Simulation summary

We ran r²SCAN on P on Ga's site in amorphous Ga2O3 (mean over sites) (remark: the same calculation in HSE06 failed its lab check; a learned potential made the glass) and found that its transition level above valence band (0/-1) is 3.81 eV and its transition level above valence band (+2/0) is 2.60 eV.
When a vacant fluorine site in aluminum fluoride (space group Cmcm) (8g (0.22, 0.73, 0.25)) is calculated with DD-RSH-CAM, the transition level above valence band (+1/0) is 10.99 eV, the transition level below conduction band (+1/0) is 4.65 eV, the transition level above valence band (0/-1) is 11.66 eV and the transition level below conduction band (0/-1) is 3.98 eV.
We ran r2SCAN with HSE06 band edges on an arsenic-on-silicon substitution in beta-silicon triboride (8i site at (0.23, 0.25, 0.56)) and found that its transition level above valence band (+1/0) is 1.92 eV and its transition level below conduction band (+1/0) is 0.26 eV.
When the oxygen self-interstitial in orthorhombic bismuth metasilicate (space group Cmc2$_{1}$) is calculated with HSE, the transition level above valence band (+3/+2) is 0.51 eV and the transition level below conduction band (+3/+2) is 3.51 eV.
When a fluorine-on-sulfur substitution in Ag1 Cu1 Ge1 Hg1 S4 (space group I$\bar{4}$) is calculated with r2SCAN with HSE06 band edges, the transition level above valence band (+1/0) is 1.03 eV and the transition level below conduction band (+1/0) is 0.01 eV.
We ran PBE0 on Si on Zn's site next to a vacancy of O in wurtzite ZnO (space group P63mc) (remark: Si_Zn–v_O(+4) may not be converged) and found that its transition level above valence band (+4/+2) is 1.77 eV.
We ran r2SCAN+rVV10 with HSE06 band edges on N on Te's site in MgInAlTe4 (space group I-4) (remark: further charges may be stable) and found that its transition level above valence band (0/-1) is 0.41 eV and its transition level below conduction band (0/-1) is 1.77 eV.
When Ti on Zr's site next to interstitial F in monoclinic ZrO2 (space group P21/c) is calculated with PBE0 (remark: the host may rearrange around Ti_Zr–F_i(0); Ti_Zr–F_i can rearrange into a lower defect), the transition level above valence band (0/-1) is 1.72 eV.
When an aluminum-on-hafnium substitution in Cu1 Hf1 Sc1 Se4 (space group Imma) is calculated with r2SCAN with HSE06 band edges, the transition level above valence band (0/-1) is 0.01 eV and the transition level below conduction band (0/-1) is 0.58 eV.
When a vacant neodymium site in Nd2 O5 S2 Ti2 (space group I4/mmm) is calculated with r2SCAN with HSE06 band edges (remark: further charges may be stable; 4f levels left out), the transition level above valence band (+1/-3) is 0.85 eV and the transition level below conduction band (+1/-3) is 1.18 eV.
When a vacant oxygen site in As1 Ca4 O1 P1 (space group I4mm) is calculated with HSE (remark: further charges may be stable), the transition level above valence band (+2/+1) is 0.13 eV, the transition level below conduction band (+2/+1) is 1.90 eV, the transition level above valence band (+1/0) is 1.36 eV and the transition level below conduction band (+1/0) is 0.67 eV.
We ran r2SCAN with HSE06 band edges on rubidium on the neodymium site in Mo2 Nd1 O8 Rb1 (space group Pbcn) (remark: 4f levels left out) and found that its transition level above valence band (-1/-2) is 2.37 eV and its transition level below conduction band (-1/-2) is 2.76 eV.
When the calcium–fluorine complex (Ca$_{\mathrm{Hf}}$–F$_{\mathrm{O}}$) in m-hafnium oxide is calculated with HSE (remark: the host may rearrange around Ca_Hf–F_O(+1)), the transition level above valence band (+1/-1) is 0.94 eV and the transition level below conduction band (+1/-1) is 4.74 eV.
We ran HSE on a vacant oxygen site in Nb1 O5 V1 (space group Pnma) (Wyckoff position 4a (0, 0, 0)) (remark: further charges may be stable; The perfect crystal gains by a distortion that a defect or a carrier set off in another calculation, so it is probably unstable at 0 K, and these numbers are for the undistorted form) and found that its transition level above valence band (+2/+1) is 3.08 eV and its transition level below conduction band (+2/+1) is 0.18 eV.
We ran HSE on a magnesium-on-gallium substitution in Ag2 B1 Ga1 O4 (space group I$\bar{4}$) (remark: further charges may be stable) and found that its transition level above valence band (0/-1) is 0.74 eV and its transition level below conduction band (0/-1) is 1.34 eV.
We ran r2SCAN with HSE06 band edges on a vacant oxygen site in Ag1 Ge1 O5 Sb1 (space group C2/c) (Wyck. 4e, frac. coords [0, 0.08, 0.25]) and found that its transition level above valence band (0/-1) is 1.98 eV and its transition level below conduction band (0/-1) is 0.12 eV.
When La on Ba's site in Ba2Mg(BO3)2 (space group R-3m) is calculated with DD-RSH-CAM, the transition level above valence band (+1/0) is 6.66 eV, the transition level below conduction band (+1/0) is 1.80 eV, the transition level above valence band (0/-1) is 7.09 eV and the transition level below conduction band (0/-1) is 1.38 eV.
When a tellurium-on-bismuth substitution in Ba1 Bi2 Mg2 (space group P$\bar{3}$m1) is calculated with HSE, the transition level above valence band (+1/0) is 1.12 eV and the transition level below conduction band (+1/0) is 0.00 eV.
When La vacancy in La3BiO6 (space group R-3) is calculated with r2SCAN with HSE06 band edges (remark: further charges may be stable), the transition level above valence band (-2/-3) is 1.14 eV and the transition level below conduction band (-2/-3) is 2.74 eV.
When the fluorine–vacancy complex (F$_{\mathrm{O}}$–Va$_{\mathrm{La}}$) in hexagonal lanthanum oxide is calculated with HSE (remark: the host may rearrange around F_O–v_La(0); F_O–v_La can rearrange into a lower defect), the transition level above valence band (0/-2) is 1.43 eV and the transition level below conduction band (0/-2) is 3.87 eV.
We ran r2SCAN with HSE06 band edges on a potassium-on-indium substitution in indium gallium zinc oxide (space group R3m) (remark: further charges may be stable) and found that its transition level above valence band (-1/-2) is 1.22 eV and its transition level below conduction band (-1/-2) is 1.79 eV.
When hydrogen in an interstitial position in Mg1 O3 Zn2 (space group Imm2) is calculated with r2SCAN with HSE06 band edges, the transition level above valence band (+1/0) is 3.14 eV and the transition level below conduction band (+1/0) is 0.06 eV.
We ran HSE on hydrogen in an interstitial position in aluminum nitride (space group P4$_{2}$/mnm) and found that its transition level above valence band (+1/-1) is 3.39 eV and its transition level below conduction band (+1/-1) is 1.82 eV.
We ran r2SCAN with HSE06 band edges on a chromium-on-sodium substitution in B1 Na2 O3 Rb1 (space group Pmmn) and found that its transition level above valence band (+2/+1) is 1.55 eV, its transition level below conduction band (+2/+1) is 3.30 eV, its transition level above valence band (+1/0) is 3.84 eV and its transition level below conduction band (+1/0) is 1.01 eV.